{"formula": "cubic PdKF3", "sg": "Pm-3m", "xc": "rSCAN", "volume of the conventional unit cell (5 atoms) [Å³]": 76.52}
{"formula": "hexagonal In5PdDy3", "sg": "P-62m", "xc": "MACE-MPA-0 (machine-learned potential)", "volume of the unit cell [Å³]": 220.9, "number of formula units Z": 1, "volume per atom [Å³]": 24.55}
{"formula": "cubic LaO", "sg": "Fm-3m", "xc": "PBEsol", "unit-cell volume [Å³]": 131.7, "number of formula units Z": 4, "volume per atom [Å³]": 16.46}
{"formula": "monoclinic Pt8AsS15", "sg": "P2/m", "xc": "r2SCAN", "volume of the unit cell (48 atoms) [Å³]": 978.2}
{"formula": "trigonal VHfC", "sg": "P3m1", "xc": "r2SCAN", "cell volume [Å³]": 40.51, "number of atoms in the cell": 3, "volume per atom [Å³]": 13.50}
{"formula": "chalcopyrite AlCuSe2", "xc": "vdW-DF-cx", "unit cell volume [Å³]": 345.4, "number of formula units Z": 4, "volume per atom [Å³]": 21.59}
{"formula": "tetragonal Ga3Ta", "sg": "I4/mmm", "xc": "PBEsol", "unit-cell volume [Å³]": 124.5, "number of formula units Z": 2}
{"formula": "FeNi2MgN", "sg": "P4/mmm", "xc": "r2SCAN", "cell volume V (5 atoms) [Å³]": 55.80}
{"formula": "tetragonal Al4PtCoRh2", "sg": "P4/mmm", "xc": "r2SCAN", "conventional cell volume (Z = 1) [Å³]": 104.9}
{"formula": "hexagonal Sc2AsSe", "sg": "P63/mmc", "xc": "r2SCAN+rVV10", "unit-cell volume (8 atoms) [Å³]": 163.3, "volume per atom [Å³]": 20.41}
{"formula": "orthorhombic CrRbKH5", "sg": "Pmmm", "xc": "HSE06", "remark": "not the ground state", "unit cell volume [Å³]": 137.1, "number of formula units Z": 1}
{"formula": "Sc2BiO4I", "sg": "P4/mmm", "xc": "rev-vdW-DF2", "volume of the unit cell (8 atoms) [Å³]": 153.9}